Compound & Space group & Case & Theory & Remark & ne − no \\
\hline
InSbO3 & R3m & P = 4.5 GPa & r2SCAN & doubtful: two programs disagree under PBEsol & -0.081 \\